Computed values

B22P4S3 [R-3m]; r²SCAN; unit cell volume (hexagonal axes, 174 atoms) 1747 Å³; volume per atom 10.04 Å³